Within G0W0 from r2SCAN, Ti3Zn [Pm-3m] is found to have a lifetime of electrons at 2 eV by G0W0 of 3.5 fs, an inelastic mean free path of electrons at 2 eV by G0W0 of 0.9 nm, an inelastic mean free path of electrons at 5 eV by G0W0 of 0.3 nm, a lifetime of holes at 2 eV by G0W0 of 2.1 fs and an inelastic mean free path of holes at 2 eV by G0W0 of 0.6 nm.

Within G0W0 from r2SCAN, Sc3InN2 [P63/mmc] is found to have a lifetime of electrons at 2 eV by G0W0 of 5.1 fs, an inelastic mean free path of electrons at 2 eV by G0W0 of 1.7 nm, an inelastic mean free path of electrons at 5 eV by G0W0 of 0.3 nm, a lifetime of holes at 2 eV by G0W0 of 4.6 fs and an inelastic mean free path of holes at 2 eV by G0W0 of 2.2 nm.

ScZrPt6 [P63/mmc] was studied in G0W0 from r2SCAN, where its lifetime of electrons at 2 eV by G0W0 equals 14.6 fs, its inelastic mean free path of electrons at 2 eV by G0W0 equals 2.3 nm, its inelastic mean free path of electrons at 5 eV by G0W0 equals 1.0 nm, its lifetime of holes at 2 eV by G0W0 equals 6.9 fs and its inelastic mean free path of holes at 2 eV by G0W0 equals 1.9 nm.

Within G0W0 from r2SCAN, Ag4Sn3 [R-3m] (start: r²SCAN) is found to have a lifetime of electrons at 2 eV by G0W0 of 14.7 fs, an inelastic mean free path of electrons at 2 eV by G0W0 of 19.0 nm, a lifetime of holes at 2 eV by G0W0 of 11.6 fs, an inelastic mean free path of holes at 2 eV by G0W0 of 11.6 nm and an inelastic mean free path of electrons at 5 eV by G0W0 of 3.8 nm.

Sc3NiC4 [Immm] was studied in G0W0 from r2SCAN, where its lifetime of electrons at 2 eV by G0W0 equals 5.4 fs, its inelastic mean free path of electrons at 2 eV by G0W0 equals 2.0 nm, its inelastic mean free path of electrons at 5 eV by G0W0 equals 0.5 nm, its lifetime of holes at 2 eV by G0W0 equals 5.1 fs and its inelastic mean free path of holes at 2 eV by G0W0 equals 1.2 nm.

MoIn4 [Im-3m] was studied in G0W0 from r2SCAN, where its lifetime of electrons at 2 eV by G0W0 equals 15.5 fs, its inelastic mean free path of electrons at 2 eV by G0W0 equals 6.7 nm, its inelastic mean free path of electrons at 5 eV by G0W0 equals 2.1 nm, its lifetime of holes at 2 eV by G0W0 equals 5.1 fs and its inelastic mean free path of holes at 2 eV by G0W0 equals 3.4 nm.

Within G0W0 from r2SCAN, CaAu2Al [Pnma] is found to have a lifetime of electrons at 2 eV by G0W0 of 7.7 fs, an inelastic mean free path of electrons at 2 eV by G0W0 of 3.4 nm, an inelastic mean free path of electrons at 5 eV by G0W0 of 0.5 nm, a lifetime of holes at 2 eV by G0W0 of 5.3 fs and an inelastic mean free path of holes at 2 eV by G0W0 of 3.3 nm.

Within G0W0 from r2SCAN, YSc3 [Cmcm] (start: r²SCAN) is found to have a lifetime of electrons at 2 eV by G0W0 of 3.0 fs, an inelastic mean free path of electrons at 2 eV by G0W0 of 0.4 nm, a lifetime of holes at 2 eV by G0W0 of 1.3 fs, an inelastic mean free path of holes at 2 eV by G0W0 of 0.7 nm and an inelastic mean free path of electrons at 5 eV by G0W0 of 0.2 nm.

Within G0W0 from r2SCAN, L10 TaIr (start: r²SCAN) is found to have a lifetime of electrons at 2 eV by G0W0 of 8.3 fs, an inelastic mean free path of electrons at 2 eV by G0W0 of 3.5 nm, a lifetime of holes at 2 eV by G0W0 of 8.6 fs, an inelastic mean free path of holes at 2 eV by G0W0 of 4.4 nm and an inelastic mean free path of electrons at 5 eV by G0W0 of 1.1 nm.